Computed values

crystal	symmetry	functional	result
monoclinic tristrontium aluminate	C2/m	r²SCAN	cell volume 395.6 Å³; number of formula units Z 2
1T-palladium disulfide	-	rev-vdW-DF2	cell volume 51.41 Å³; number of atoms in the cell 3
monoclinic Ag1 Cu1 P4	P21/c	PBEsol	cell volume V 404.6 Å³; number of atoms in the cell 24
cubic O1 Se1 Sn1	P213	PBE	cell volume 221.4 Å³; number of atoms in the cell 12; volume per atom 18.45 Å³
triclinic As3 Ga1 In5 P1 Sb2	P1	PET-MAD-S 1.6 (machine-learned potential)	volume of the conventional unit cell 347.3 Å³; number of formula units Z 1; volume per atom 28.94 Å³
Li2I3BrF2	I4mm	PBEsol	volume of the conventional unit cell (Z = 2) 415.5 Å³
orthorhombic Al1 Sc1 Se5 Zr1	Pnma	r2SCAN+rVV10	volume of the unit cell 852.8 Å³; number of formula units Z 4
orthorhombic barium magnesium tetrafluoride	Cmc21	r²SCAN	unit cell volume 347.5 Å³; number of atoms in the cell 24
hexagonal Ca1 Ge2 Rh3	P6/mmm	HSEsol	unit cell volume 99.39 Å³; number of formula units Z 1
trigonal Nb1 S1 Se3 W1	P3m1	HSE06+D3(BJ)	cell volume 114.3 Å³; number of formula units Z 1
PtIr2Cu3	P-6m2	LDA	cell volume V (6 atoms) 77.20 Å³
rhombohedral ordered Sn0.5Si0.125Ge0.375	R3m	SCAN	cell volume (hexagonal axes) 682.5 Å³; number of atoms in the cell 24
rhombohedral Co1 Ni3 Ta2	R-3m	HSE06	cell volume (hexagonal axes) 225.2 Å³; number of atoms in the cell 18
rock salt gallium mononitride	Fm-3m	PET-MAD-S 1.6 (machine-learned potential)	unit cell volume (8 atoms) 75.11 Å³
omega-zirconium	P6/mmm	EAM (force field)	volume of the unit cell 70.34 Å³; number of atoms in the cell 3
CrPt5	P4/mmm	r²SCAN	cell volume 90.08 Å³; number of formula units Z 1